Calculations on monoclinic BaAl2O4 in C2, #5 with r2SCAN meta-GGA (remark: doubtful) yield a cell volume V (28 atoms) of 417.1 Å³ and a volume per atom of 14.90 Å³.
Calculations on orthorhombic ordered KBr0.75Cl0.25 in Imm2, #44 with r2SCAN meta-GGA yield a unit cell volume (16 atoms) of 692.3 Å³.
With DFT (PBEsol), we obtain for monoclinic Ni2AuAg3Pd6In3 in Cm, #8 a conventional cell volume of 480.1 Å³ and a number of formula units Z of 2.
With r2SCAN meta-GGA, we obtain for tetragonal MgTa4C5 in I4/m, #87 a cell volume V of 221.4 Å³ and a number of formula units Z of 2.
With r²SCAN+rVV10, we obtain for triclinic Na2TlCu2Cl6 in P-1, #2 a unit cell volume (Z = 1) of 267.1 Å³.
With r2SCAN meta-GGA, we obtain for hexagonal NdIr3B2 in P6/mmm, #191 a cell volume V (6 atoms) of 82.20 Å³.
Calculations on rhombohedral GeSe in R3m with r²SCAN+rVV10 yield a conventional cell volume (hexagonal axes, 6 atoms) of 137.7 Å³.
Calculations on tetragonal RhAuAl2 in P4/mmm, #123 with r2SCAN meta-GGA yield a unit cell volume of 58.48 Å³ and a number of atoms in the cell of 4.